According to r²SCAN, ClDyO$_{4}$W (C2/m) has an elastic constant (C46) of 5.4 GPa.

At the r²SCAN level, LaNiRhAsP (P4/nmm) shows an elastic constant (C11) of 193 GPa, an elastic constant (C13) of 112 GPa, an elastic constant (C33) of 230 GPa and an elastic constant (C44) of 93.3 GPa.

At the r²SCAN level, F$_{8}$LaSr$_{2}$ (Immm) shows an elastic constant (C44) of 37.2 GPa, an elastic constant (C55) of 16.8 GPa and an elastic constant (C66) of 48.1 GPa.

At the r²SCAN level, BaIn$_{3}$Sn (Imm2) shows an elastic constant (C11) of 46.7 GPa, an elastic constant (C12) of 45.0 GPa, an elastic constant (C13) of 30.1 GPa, an elastic constant (C22) of 48.7 GPa, an elastic constant (C23) of 24.3 GPa and an elastic constant (C33) of 65.5 GPa.

At the r²SCAN level, ScTiZr (P$\bar{3}$m1) shows an elastic constant (C11) of 135 GPa, an elastic constant (C12) of 57.5 GPa, an elastic constant (C13) of 50.4 GPa, an elastic constant (C33) of 157 GPa, an elastic constant (C44) of 38.4 GPa and an elastic constant (C14) of 1.4 GPa.

According to r²SCAN, silver ditungstate (P$\bar{1}$) has an elastic constant (C44) of 32.1 GPa, an elastic constant (C55) of 29.9 GPa, an elastic constant (C66) of 21.8 GPa, an elastic constant (C14) of 11.1 GPa, an elastic constant (C15) of 7.3 GPa and an elastic constant (C16) of 3.0 GPa.

At the r²SCAN level, Hf$_{2}$Ni$_{4}$ScSi$_{4}$ (Immm) shows an elastic constant (C44) of 108 GPa, an elastic constant (C55) of 112 GPa and an elastic constant (C66) of 127 GPa.

According to r²SCAN+rVV10, C$_{16}$H$_{18}$O$_{6}$ (P$\bar{1}$) has an elastic constant (C45) of -3.0 GPa, an elastic constant (C46) of -1.3 GPa and an elastic constant (C56) of 2.3 GPa.

At the r²SCAN+rVV10 level, XeNO3F (P21/c) shows an elastic constant (C44) of 9.2 GPa, an elastic constant (C55) of 6.4 GPa, an elastic constant (C66) of 10.2 GPa, an elastic constant (C15) of 0.2 GPa, an elastic constant (C25) of -1.9 GPa and an elastic constant (C35) of -0.7 GPa.

According to r²SCAN, AsLiO$_{6}$Pu (P$\bar{1}$) has an elastic constant (C24) of -6.2 GPa, an elastic constant (C25) of -3.8 GPa, an elastic constant (C26) of -0.3 GPa, an elastic constant (C34) of -4.2 GPa, an elastic constant (C35) of -13.6 GPa and an elastic constant (C36) of -10.2 GPa.

According to r²SCAN+rVV10, Cs$_{2}$I$_{3}$K (P$\bar{3}$m1) has an elastic constant (C11) of 18.2 GPa, an elastic constant (C12) of 6.3 GPa, an elastic constant (C13) of 10.6 GPa, an elastic constant (C33) of 16.3 GPa, an elastic constant (C44) of 10.6 GPa and an elastic constant (C14) of 5.7 GPa.

At the r²SCAN level, Au$_{2}$Mg$_{2}$Zn (Immm) shows an elastic constant (C11) of 141 GPa, an elastic constant (C12) of 111 GPa, an elastic constant (C13) of 49.8 GPa, an elastic constant (C22) of 142 GPa, an elastic constant (C23) of 56.2 GPa and an elastic constant (C33) of 102 GPa.

According to r²SCAN, AgZn5Ga4 (R-3m) has an elastic constant (C11) of 84.9 GPa, an elastic constant (C12) of 69.3 GPa, an elastic constant (C13) of 60.3 GPa, an elastic constant (C33) of 166 GPa, an elastic constant (C44) of 42.5 GPa and an elastic constant (C14) of -5.0 GPa.

At the r²SCAN level, Gd$_{2}$O$_{9}$W$_{2}$ (P2$_{1}$/c) shows an elastic constant (C11) of 255 GPa, an elastic constant (C12) of 99.1 GPa, an elastic constant (C13) of 92.6 GPa, an elastic constant (C22) of 213 GPa, an elastic constant (C23) of 65.2 GPa and an elastic constant (C33) of 221 GPa.

At the r²SCAN level, Sc6NiIn2 (P-62m) shows an elastic constant (C11) of 120 GPa, an elastic constant (C12) of 54.5 GPa, an elastic constant (C13) of 48.1 GPa, an elastic constant (C33) of 114 GPa and an elastic constant (C44) of 49.6 GPa.

At the r²SCAN+U level, CoO$_{6}$TeZn (P$\bar{3}$1c) shows an elastic constant (C11) of 318 GPa, an elastic constant (C12) of 152 GPa, an elastic constant (C13) of 85.0 GPa, an elastic constant (C33) of 188 GPa, an elastic constant (C44) of 46.6 GPa and an elastic constant (C15) of -12.8 GPa.

At the r²SCAN level, AuCaZn$_{2}$ (Cmcm) shows an elastic constant (C44) of 23.9 GPa, an elastic constant (C55) of 32.5 GPa and an elastic constant (C66) of 20.5 GPa.

At the r²SCAN level, CuMnIrS4 (Imma) shows an elastic constant (C11) of 158 GPa, an elastic constant (C12) of 63.2 GPa, an elastic constant (C13) of 71.1 GPa, an elastic constant (C22) of 190 GPa, an elastic constant (C23) of 79.0 GPa and an elastic constant (C33) of 154 GPa.

According to r²SCAN+rVV10, Bi$_{4}$La$_{8}$SnTe$_{3}$ (R$\bar{3}$m) has an elastic constant (C11) of 94.2 GPa, an elastic constant (C12) of 28.3 GPa, an elastic constant (C13) of 42.7 GPa, an elastic constant (C33) of 79.3 GPa, an elastic constant (C44) of 47.3 GPa and an elastic constant (C14) of -20.3 GPa.

At the r²SCAN level, divanadium hydride (C2/m) (remark: elastically unstable) shows an elastic constant (C44) of 26.2 GPa, an elastic constant (C55) of 114 GPa, an elastic constant (C66) of 24.4 GPa, an elastic constant (C15) of -31.3 GPa, an elastic constant (C25) of 14.4 GPa and an elastic constant (C35) of -13.9 GPa.

At the r²SCAN+U level, La$_{2}$O$_{6}$ScTi (P2$_{1}$/c) shows an elastic constant (C46) of -3.6 GPa.

At the r²SCAN+rVV10 level, CTe$_{4}$Y$_{5}$ (I4) shows an elastic constant (C11) of 126 GPa, an elastic constant (C12) of 37.6 GPa, an elastic constant (C13) of 32.2 GPa, an elastic constant (C44) of 28.0 GPa and an elastic constant (C66) of 25.4 GPa.

According to r²SCAN, Al$_{3}$C (R$\bar{3}$m) has an elastic constant (C11) of 295 GPa, an elastic constant (C12) of 53.6 GPa, an elastic constant (C13) of 37.2 GPa, an elastic constant (C33) of 264 GPa, an elastic constant (C44) of 34.7 GPa and an elastic constant (C14) of -20.8 GPa.

According to r²SCAN, Au$_{2}$Si$_{2}$Y (I4/mmm) has an elastic constant (C11) of 190 GPa, an elastic constant (C12) of 69.4 GPa, an elastic constant (C13) of 108 GPa, an elastic constant (C33) of 204 GPa, an elastic constant (C44) of 65.3 GPa and an elastic constant (C66) of 28.4 GPa.

At the r²SCAN level, Cl$_{5}$Cu$_{4}$S$_{2}$ (P$\bar{1}$) shows an elastic constant (C24) of 12.9 GPa, an elastic constant (C25) of 5.3 GPa, an elastic constant (C26) of 9.0 GPa, an elastic constant (C34) of 18.1 GPa, an elastic constant (C35) of 8.4 GPa and an elastic constant (C36) of 4.4 GPa.

At the r²SCAN level, Ag2BiMnS4 (Pmn21) shows an elastic constant (C11) of 77.2 GPa, an elastic constant (C12) of 47.9 GPa, an elastic constant (C13) of 47.9 GPa, an elastic constant (C22) of 50.4 GPa, an elastic constant (C23) of 30.3 GPa and an elastic constant (C33) of 64.7 GPa.

At the r²SCAN level, ScRhPdZn (F-43m) shows an elastic constant (C11) of 154 GPa, an elastic constant (C12) of 153 GPa and an elastic constant (C44) of 71.0 GPa.

According to r²SCAN, Pd2Pt2Sn (C2/m) has an elastic constant (C44) of 48.9 GPa, an elastic constant (C55) of 36.7 GPa, an elastic constant (C66) of 42.9 GPa, an elastic constant (C15) of -32.4 GPa, an elastic constant (C25) of 5.0 GPa and an elastic constant (C35) of 16.4 GPa.

According to r²SCAN+rVV10, sodium tetrabromogallate (Pnma) has an elastic constant (C11) of 23.6 GPa, an elastic constant (C12) of 7.0 GPa, an elastic constant (C13) of 9.2 GPa, an elastic constant (C22) of 25.7 GPa, an elastic constant (C23) of 5.9 GPa and an elastic constant (C33) of 17.8 GPa.

According to r²SCAN+rVV10, Ce$_{2}$K$_{2}$S$_{5}$ (Cmce) has an elastic constant (C44) of 37.0 GPa, an elastic constant (C55) of 17.2 GPa and an elastic constant (C66) of 12.0 GPa.

At the r²SCAN level, MnNiRh4Ga2 (P4/mmm) shows an elastic constant (C11) of 361 GPa, an elastic constant (C12) of 113 GPa, an elastic constant (C13) of 160 GPa, an elastic constant (C33) of 308 GPa, an elastic constant (C44) of 123 GPa and an elastic constant (C66) of 74.4 GPa.

At the r²SCAN+rVV10 level, AsSSb$_{2}$Y$_{4}$ (P2/m) shows an elastic constant (C44) of 66.8 GPa, an elastic constant (C55) of 66.8 GPa, an elastic constant (C66) of 48.9 GPa, an elastic constant (C15) of -20.1 GPa, an elastic constant (C25) of 19.2 GPa and an elastic constant (C35) of -0.3 GPa.